Computed values

| Compound | Symmetry | System | Functional | Remark | Result |
|---|---|---|---|---|---|
| 59.8ZnO–8.7In2O3–16.3SnO2–15.2SiO2 glass (mol%) | - | - | r2SCAN+rVV10 | a learned potential made the glass | average Born effective charge of In 3.22 e; average Born effective charge of O -1.99 e; average Born effective charge of Si 3.20 e; average Born effective charge of Sn 3.91 e; average Born effective charge of Zn 2.13 e |
| defect chalcopyrite zinc gallium selenide | - | vacant Zn site | r2SCAN with HSE06 band edges | - | zero-phonon line energy E_ZPL for capture of an electron by the defect with charge -1 1.41 eV; d_FC (electron capture, initial charge state -1) 0.31 eV; mean phonon energy E_ph for capture of an electron by the -1 charge state 23 meV; lower-bound Huang-Rhys factor for capture of an electron by the defect with charge -1 13.3; classical activation energy for non-radiative electron capture by a centre of charge -1 1.00 eV; peak emission energy E_em for electron capture at charge -1 (if radiative) 1.11 eV |
| orthorhombic ZrPdAs | #59 | - | r2SCAN | - | absorptive part ε_2 of the interband dielectric function averaged from 800 to 2500 nm 28 |
| trigonal BiHfSbO6 | #163 | - | r2SCAN shifted to the HSE06 gap with spin–orbit coupling | - | n_∞ 2.16; electronic contribution to the dielectric constant 4.65; real refractive index (589 nm) 2.23; long-wavelength refractive-index anisotropy 0.044; birefringence at a wavelength of 589 nm 0.037; constringence 19 |